HfN<sub>2</sub>Ti<sub>2</sub> in No. 71 was studied in PET-OMAD-S (machine-learned potential) (remark: without LO-TO splitting), where its highest zone-center phonon equals 612 cm-1.
Within r2SCAN, the alumina/crystalline Ta<sub>3</sub>WN<sub>4</sub> interface, with 4.5 O/nm² at the interface (remark: a learned potential made the glass; this method failed its lab check) is found to have an effective work function of 5.539 eV.
Within r2SCAN, the F<sub>4</sub>KMoNaO<sub>2</sub>(001) surface in No. 129 (outermost layer O, subsurface Na, from the bulk band edges) is found to have a surface electron affinity of 6.06 eV.
CHf<sub>2</sub>In<sub>2</sub> in No. 166 was studied in r2SCAN, where its field gradient Vzz (Hf) equals 9.62 ×10²¹ V/m², its field gradient's asymmetry (Hf) equals 0.00, its quadrupole coupling size (Hf) equals 784 MHz, its highest NQR line (Hf) equals 168 MHz, its field gradient Vzz (In) equals -22.9 ×10²¹ V/m² and its field gradient's asymmetry (In) equals 0.00.